First-principles data

| Crystal | Symmetry | Functional | Remark | Result |
|---|---|---|---|---|
| orthorhombic Ba2 O1 S3 Sn1 | Immm | PBEsol+U | - | volume of the conventional unit cell (Z = 2) 331.1 Å³ |
| Mn2Fe4AlIn5 | I4/mmm | r2SCAN | - | cell volume 395.0 Å³; number of formula units Z 2 |
| triclinic As1 Br5 I1 In1 Na2 | P1 | PET-MAD-S 1.6 (machine-learned potential) | - | conventional cell volume (10 atoms) 327.6 Å³; volume per atom 32.76 Å³ |
| rhombohedral La1 Se2 U1 | R3̄m | r2SCAN | - | cell volume V (hexagonal axes, Z = 3) 326.5 Å³; volume per atom 27.21 Å³ |
| monoclinic I4 Sc1 Tl1 | C2/m | r2SCAN+rVV10 | - | unit cell volume 477.2 Å³; number of formula units Z 2 |
| BaCa4Zn | P4/mmm | r2SCAN | - | cell volume V 237.1 Å³; number of atoms in the cell 6; volume per atom 39.52 Å³ |
| TiMo5Ge2 | P-4m2 | TM | - | unit-cell volume 119.7 Å³; number of formula units Z 1 |
| ZrS3 | P21/m | r2SCAN+rVV10 | - | unit cell volume (Z = 2) 167.2 Å³; volume per atom 20.90 Å³ |
| tetragonal F4 In2 Pb1 | I4/mmm | rVV10 | - | unit cell volume (Z = 2) 276.8 Å³; volume per atom 19.77 Å³ |
| YCo2Al3 | P6/mmm | r2SCAN | - | conventional cell volume (Z = 3) 282.4 Å³ |
| hexagonal C2 Ru4 S1 Se1 | P6̄m2 | vdW-DF2 | - | cell volume V (8 atoms) 114.6 Å³ |
| trigonal C2 Hf3 P2 | P3̄m1 | r2SCAN | - | unit cell volume (Z = 1) 104.7 Å³ |
| tetragonal Ge2 Mn1 V1 Zr2 | P4̄m2 | PET-OMat-S (machine-learned potential) | - | unit-cell volume (Z = 1) 99.46 Å³ |
| trigonal Ga1 Mo2 O8 Rb1 | P3̄m1 | r2SCAN | - | cell volume V (12 atoms) 206.9 Å³ |
| monoclinic Ni2 S1 Se2 Sn1 | C2/m | r2SCAN | - | unit-cell volume (Z = 4) 442.4 Å³ |
| cubic Ca1 La12 Ni6 | Im3̄ | r2SCAN | - | cell volume V 1126 Å³; number of formula units Z 2; volume per atom 29.64 Å³ |
| rhombohedral Br6 Mo1 Rb1 | R3̄m | r2SCAN | - | unit cell volume (hexagonal axes, Z = 3) 800.6 Å³ |
| tetragonal Ge1 Hf1 O7 Sr3 | I4mm | PBEsol | - | volume of the conventional unit cell 322.5 Å³; number of formula units Z 2 |
| Nowotny–Juza LiCdP | - | PBEsol | - | unit-cell volume 220.0 Å³; number of formula units Z 4 |
| calcite-type GaBO3 | R-3c | r2SCAN+rVV10 | - | conventional cell volume (hexagonal axes) 255.2 Å³; number of atoms in the cell 30; volume per atom 8.505 Å³ |
| triclinic In16 La1 S48 Sc15 | P1 | HSE06+D3 | - | conventional cell volume 1810 Å³; number of formula units Z 1 |
| ScBrCl2 | P1 | r2SCAN+D3(BJ) | - | volume of the conventional unit cell (Z = 2) 219.5 Å³; volume per atom 27.44 Å³ |
| hexagonal B1 Na1 Rh3 | P6/mmm | mBEEF | - | unit-cell volume 137.3 Å³; number of formula units Z 2; volume per atom 13.73 Å³ |
| Ga3AlSbAs3 | Amm2 | PBEsol | - | volume of the unit cell (16 atoms) 386.2 Å³ |
| CaSi3Ge | Fmm2 | r2SCAN | doubtful: it relaxed to a cell whose proportions differ from the given one's by over 8% | cell volume (Z = 4) 384.6 Å³ |
| monoclinic Mo2 S3 Se1 | Cm | LDA | - | unit cell volume 422.1 Å³; number of formula units Z 4; volume per atom 17.59 Å³ |
| IrSi2 | Fm-3m | BEEF-vdW | - | volume of the conventional unit cell (12 atoms) 187.2 Å³ |
| monoclinic C1 La6 N3 O2 | C2/m | r2SCAN | - | cell volume 444.5 Å³; number of atoms in the cell 24; volume per atom 18.52 Å³ |
| tetragonal Nb2 Ru3 Y1 | P4/mmm | r2SCAN | - | unit cell volume (Z = 1) 103.6 Å³ |
| monoclinic Bi1 Br6 Cs1 Pb1 | Pc | r2SCAN+rVV10 | - | unit-cell volume 637.6 Å³; number of atoms in the cell 18 |
| rhombohedral Al3 Ga1 In1 N5 | R3m | r2SCAN | - | volume of the unit cell (hexagonal axes, 30 atoms) 347.7 Å³; volume per atom 11.59 Å³ |
| CaSnTe2 | P4/mmm | SOGGA11 | - | volume of the conventional unit cell (4 atoms) 126.4 Å³; volume per atom 31.61 Å³ |